With r2SCAN, we obtain for Ca3Ag3In8 [Immm] an Ag 4d electron count per atom (filled states) of 9.8, a DOS-weighted average of E − EF over occupied Ag 4d states of -5.09 eV, an In 5s electron count per atom (filled states) of 1.2, a DOS-weighted average of E − EF over occupied In 5s states of -5.80 eV, an In 5p electron count per atom (filled states) of 2.5 and a DOS-weighted average of E − EF over occupied In 5p states of -2.76 eV.
Calculations on the (11-20) surface plane of lead monotelluride [P63/mmc] (11.2 Å film) with r2SCAN yield a VBM depth below vacuum of 4.46 eV. In experiments on PbTe (Fm-3m), the surface ionisation energy is 5 eV (photoemission threshold).
Calculations on MgFeSi2O6 [C2/c] with HSE06 yield an ε_inf of 2.85, a n of 1.69, a birefringence of 0.011, an optical reflectivity at photon energies below Eg of 0.066 and an electronic dipole polarizability of 10.1 Å³ per formula unit. Experiment gives MgFeSi2O6 (phase not stated) a refractive index of 1.724 (at 589 nm, middle principal value).
With r2SCAN, we obtain for MgP6N12H4 [Cmce] a maximum polar LO phonon wavenumber of 3394 1/cm.